Calculated properties

- Zn5CdTe6 (No. 160): Stillinger-Weber (force field) lowest optical phonon at the zone centre (negative if imaginary) 26.02 cm⁻¹
- Tl2Al2SSe3 (No. 156), (0001) in-plane biaxial strain of -1%: DFT (r2SCAN) lowest optical phonon at the zone centre (negative if imaginary) 30.89 cm⁻¹
- ScRbO2 (No. 166): DFT (PBEsol) lowest optical phonon at the zone centre (negative if imaginary) 92.60 cm⁻¹, mean lattice thermal conductivity at 300 K 7.407 W/(m K), lattice thermal conductivity across the c axis at 300 K 8.536 W/(m K), lattice thermal conductivity along the c axis at 300 K 5.148 W/(m K), mean lattice thermal conductivity at 300 K with a single isotope of each element 7.450 W/(m K)
- Ga4In3P6As (No. 160), +3% biaxial strain in (0001), no Poisson relaxation: DFT (r2SCAN) lowest optical phonon at the zone centre (negative if imaginary) 36.53 cm⁻¹